At the vdW-DF2 level, HfPI in #156 shows a unit-cell volume (Z = 1) of 91.84 Å³.
According to r2SCAN+rVV10, AcCuTe2 in R-3m has a unit-cell volume (hexagonal axes, Z = 3) of 524.9 Å³.
At the PBEsol level, NaLaAg2Zn2 in #8 shows a unit-cell volume (Z = 2) of 255.8 Å³ and a volume per atom of 21.32 Å³.
At the r²SCAN level, Pd3PtGeSi3 in #99 shows a unit-cell volume of 118.0 Å³ and a number of formula units Z of 1.
According to SevenNet-l3i5 (machine-learned potential), Co3GaAlIn2 in C2/m has a unit-cell volume (Z = 2) of 213.7 Å³.
According to MACE-MPA-0 (machine-learned potential), La2Pt3ZnSb4 in #115 has a unit-cell volume of 233.9 Å³ and a number of formula units Z of 1.
At the MEAM (force field) level, 4H-SiC in #186 shows a unit-cell volume of 82.81 Å³ and a number of formula units Z of 4.
According to PBEsol, Sc3AlN4 in Pm-3m has a unit-cell volume of 84.87 Å³, a number of formula units Z of 1 and a volume per atom of 10.61 Å³.
At the r²SCAN level, Rb2SbO(OH)5 in #2 shows a unit-cell volume of 332.1 Å³ and a number of atoms in the cell of 28.
According to rev-vdW-DF2, Nb2TaPdSi4 in #6 has a unit-cell volume of 123.4 Å³ and a number of atoms in the cell of 8.
According to PBE, Pb2ScBiO6 in P4/mmm has a unit-cell volume of 147.5 Å³ and a number of formula units Z of 1.
According to PBE, NaCo5O8 in #216 has a unit-cell volume of 553.8 Å³, a number of formula units Z of 4 and a volume per atom of 9.890 Å³.